DFT results

Formula & Symmetry & System & Method & Result \\
\hline
GaAuBa$_3$ & Fmmm, no. 69 & - & DFT (r2SCAN) & energy above the ground-state hull 41 meV per atom; cohesion energy 2.97 eV atom⁻¹; density of states at the Fermi level 0.84 per eV per atom; Sommerfeld constant without mass enhancement 9.90 mJ/(mol K²); crystallographic density D$_x$ 6.22 g/cc; formation energy per atom including spin-orbit coupling -0.496 eV atom⁻¹ \\
Bi$_4$F$_{15}$ & R-3c, no. 167 & - & DFT (r2SCAN) & energy above the ground-state hull 3 meV per atom; cohesion energy 3.47 eV atom⁻¹; density of states at the Fermi level 0.24 per eV per atom; Sommerfeld constant without mass enhancement 11.0 mJ/(mol K²); crystallographic density D$_x$ 6.26 g/cc; formation energy per atom including spin-orbit coupling -2.166 eV atom⁻¹ \\
Al$_2$Au$_4$Ag$_3$ & C2/m, no. 12 & - & DFT (r2SCAN) & energy above the ground-state hull 52 meV per atom; cohesion energy 3.45 eV atom⁻¹; density of states at the Fermi level 0.25 per eV per atom; Sommerfeld constant without mass enhancement 5.31 mJ/(mol K²); crystallographic density D$_x$ 12.8 g/cc; formation energy per atom including spin-orbit coupling -0.186 eV atom⁻¹ \\
Mn$_2$VGe & P4/mmm, no. 123 & +2.4% (100) biaxial strain & PBEsol+DMFT & electronic heat capacity coefficient 19.228 mJ/(mol K²) \\